First-principles data

In3Rh4Y2 (Cmce) by DFT-r2SCAN -> energy above the convex hull 60 meV/atom, atomisation energy per atom 4.84 eV atom⁻¹, N(E_F) 0.45 per eV per atom, band-structure Sommerfeld coefficient γ_band 9.63 mJ/(mol K²), D_calc 8.84 g/cm³
Cu4Zn (I4/m) by DFT-r2SCAN -> energy above the convex hull 3 meV/atom, atomisation energy per atom 3.47 eV atom⁻¹, N(E_F) 0.27 per eV per atom, band-structure Sommerfeld coefficient γ_band 3.25 mJ/(mol K²), D_calc 8.98 g/cm³
Sc8As3Te4S (R-3m) by DFT-r2SCAN -> energy above the convex hull 45 meV/atom, atomisation energy per atom 4.86 eV atom⁻¹, N(E_F) 0.44 per eV per atom, band-structure Sommerfeld coefficient γ_band 16.5 mJ/(mol K²), D_calc 5.19 g/cm³, ΔH_f (incl. SOC) -1.550 eV atom⁻¹
ZnRh4Fe3 (R-3m) by DFT-r2SCAN -> energy above the convex hull 0.0 meV/atom, atomisation energy per atom 4.99 eV atom⁻¹, N(E_F) 0.31 per eV per atom, band-structure Sommerfeld coefficient γ_band 5.84 mJ/(mol K²), D_calc 9.99 g/cm³
Ca2CoRh2Ir2B4 (Fmmm) by DFT-r2SCAN -> energy above the convex hull 79 meV/atom, atomisation energy per atom 5.94 eV atom⁻¹, N(E_F) 0.41 per eV per atom, band-structure Sommerfeld coefficient γ_band 10.6 mJ/(mol K²), D_calc 8.93 g/cm³, ΔH_f (incl. SOC) -0.585 eV atom⁻¹
Al4Ni2LuLa (Amm2) by DFT-r2SCAN -> energy above the convex hull 45 meV/atom, atomisation energy per atom 4.59 eV atom⁻¹, N(E_F) 0.48 per eV per atom, band-structure Sommerfeld coefficient γ_band 9.12 mJ/(mol K²), D_calc 6.09 g/cm³
Pt2RhY3 (Cmmm) by DFT-r2SCAN -> energy above the convex hull 51 meV/atom, atomisation energy per atom 6.00 eV atom⁻¹, N(E_F) 0.47 per eV per atom, band-structure Sommerfeld coefficient γ_band 6.66 mJ/(mol K²), D_calc 10.14 g/cm³, ΔH_f (incl. SOC) -1.116 eV atom⁻¹
TiAgS2 (R-3m) by DFT-r2SCAN -> energy above the convex hull 67 meV/atom, atomisation energy per atom 4.43 eV atom⁻¹, N(E_F) 0.43 per eV per atom, band-structure Sommerfeld coefficient γ_band 4.04 mJ/(mol K²), D_calc 4.74 g/cm³
AlTi2Hf3 (Cmmm) by DFT-r2SCAN -> energy above the convex hull 59 meV/atom, atomisation energy per atom 5.47 eV atom⁻¹, N(E_F) 0.79 per eV per atom, band-structure Sommerfeld coefficient γ_band 11.10 mJ/(mol K²), D_calc 9.27 g/cm³, ΔH_f (incl. SOC) -0.135 eV atom⁻¹
Ga6YLa (P-6m2) by DFT-r2SCAN -> energy above the convex hull 35 meV/atom, atomisation energy per atom 3.74 eV atom⁻¹, N(E_F) 0.29 per eV per atom, band-structure Sommerfeld coefficient γ_band 5.44 mJ/(mol K²), D_calc 6.56 g/cm³
Al2Pd2Rh (Cmmm) by DFT-r2SCAN -> energy above the convex hull 70 meV/atom, atomisation energy per atom 5.06 eV atom⁻¹, N(E_F) 0.17 per eV per atom, band-structure Sommerfeld coefficient γ_band 2.00 mJ/(mol K²), D_calc 8.55 g/cm³
Ca2Zn15Ga2 (R-3m) by DFT-r2SCAN -> energy above the convex hull 38 meV/atom, atomisation energy per atom 1.89 eV atom⁻¹, N(E_F) 0.22 per eV per atom, band-structure Sommerfeld coefficient γ_band 10.1 mJ/(mol K²), D_calc 6.56 g/cm³
ZnIr5W4 (P4/mmm) by DFT-r2SCAN -> energy above the convex hull 6 meV/atom, atomisation energy per atom 7.21 eV atom⁻¹, N(E_F) 0.41 per eV per atom, band-structure Sommerfeld coefficient γ_band 9.6 mJ/(mol K²), D_calc 19.97 g/cm³, ΔH_f (incl. SOC) -0.295 eV atom⁻¹
Ni2Co3 (P4/mmm) by DFT-r2SCAN -> energy above the convex hull 20 meV/atom, atomisation energy per atom 4.70 eV atom⁻¹, N(E_F) 0.68 per eV per atom, band-structure Sommerfeld coefficient γ_band 7.95 mJ/(mol K²), D_calc 9.16 g/cm³
BaC8 (Fddd) by DFT-r2SCAN -> energy above the convex hull 0.0 meV/atom, atomisation energy per atom 7.11 eV atom⁻¹, N(E_F) 0.19 per eV per atom, band-structure Sommerfeld coefficient γ_band 3.96 mJ/(mol K²), D_calc 3.50 g/cm³
NiMn2Ge2 (Pmc21) by DFT-r2SCAN -> energy above the convex hull 144 meV/atom, atomisation energy per atom 3.89 eV atom⁻¹, N(E_F) 0.51 per eV per atom, band-structure Sommerfeld coefficient γ_band 6.00 mJ/(mol K²), D_calc 7.27 g/cm³
HfCoRhGa (F-43m) by DFT-r2SCAN -> energy above the convex hull 14 meV/atom, atomisation energy per atom 5.55 eV atom⁻¹, N(E_F) 0.28 per eV per atom, band-structure Sommerfeld coefficient γ_band 2.64 mJ/(mol K²), D_calc 11.65 g/cm³, ΔH_f (incl. SOC) -0.707 eV atom⁻¹
Ga4MgSr2Ge3 (P-4m2) by DFT-r2SCAN -> energy above the convex hull 139 meV/atom, atomisation energy per atom 3.16 eV atom⁻¹, N(E_F) 0.42 per eV per atom, band-structure Sommerfeld coefficient γ_band 10.0 mJ/(mol K²), D_calc 5.16 g/cm³
Pt15MoMg4 (P4/mmm) by DFT-r2SCAN -> energy above the convex hull 1 meV/atom, atomisation energy per atom 5.45 eV atom⁻¹, N(E_F) 0.76 per eV per atom, band-structure Sommerfeld coefficient γ_band 35.8 mJ/(mol K²), D_calc 17.08 g/cm³, ΔH_f (incl. SOC) -0.544 eV atom⁻¹
Zn2Ni5La5 (C2/m) by DFT-r2SCAN -> energy above the convex hull 51 meV/atom, atomisation energy per atom 4.08 eV atom⁻¹, N(E_F) 0.56 per eV per atom, band-structure Sommerfeld coefficient γ_band 15.7 mJ/(mol K²), D_calc 7.12 g/cm³
Mn6Cr5V (Cmmm) by DFT-r2SCAN -> energy above the convex hull 2 meV/atom, atomisation energy per atom 3.50 eV atom⁻¹, N(E_F) 0.52 per eV per atom, band-structure Sommerfeld coefficient γ_band 14.6 mJ/(mol K²), D_calc 6.32 g/cm³
Pt5PdSc6 (Cmmm) by DFT-r2SCAN -> energy above the convex hull 8 meV/atom, atomisation energy per atom 5.97 eV atom⁻¹, N(E_F) 0.55 per eV per atom, band-structure Sommerfeld coefficient γ_band 15.5 mJ/(mol K²), D_calc 10.55 g/cm³, ΔH_f (incl. SOC) -1.228 eV atom⁻¹
GaCaN (P4/nmm) by DFT-r2SCAN -> energy above the convex hull 0.0 meV/atom, atomisation energy per atom 4.10 eV atom⁻¹, N(E_F) 0.14 per eV per atom, band-structure Sommerfeld coefficient γ_band 0.99 mJ/(mol K²), D_calc 4.32 g/cm³; vs measured: GaCaN (phase not stated): density 4.29 g/cm³ (tetragonal)
In8AgLi2 (P4/mmm) by DFT-r2SCAN -> energy above the convex hull 20 meV/atom, atomisation energy per atom 2.44 eV atom⁻¹, N(E_F) 0.39 per eV per atom, band-structure Sommerfeld coefficient γ_band 10.0 mJ/(mol K²), D_calc 6.69 g/cm³